First-principles data

According to r2SCAN+U, KNiOs2O8 (C2/m, #12) has a quadrupole coupling size (Ni) of 30.8 MHz and a highest NQR line (Ni) of 15.4 MHz.
According to PBEsol, the (001) surface of NiAl3 (Pnma, #62) (9.6 Å film) has a work function of 4.27 eV.
At the r2SCAN+rVV10 level, BaZnSn2F8 (P-1) shows an electron mass (at 14° from [1−1−1]) of 0.80 m_e, an electron mass (at 10° from [110]) of 0.90 m_e and an electron mass (at 10° from [1−11]) of 1.4 m_e.
At the r²SCAN level, a defect pair of Zr at the Hf position and a vacant Hf site in polar orthorhombic HfO2 (Pca2_1, #29) (remark: Zr_Hf–v_Hf(0) has rearranged away from the named sites; the host may rearrange around Zr_Hf–v_Hf(0); Zr_Hf–v_Hf can rearrange into a lower defect; v_Hf(0) can rearrange into a lower defect; the host may rearrange around v_Hf(0); v_Hf can rearrange into a lower defect) shows a binding energy (positive if they attract) (Zr_Hf(0) + v_Hf(0) → Zr_Hf–v_Hf(0)) of 0.05 eV.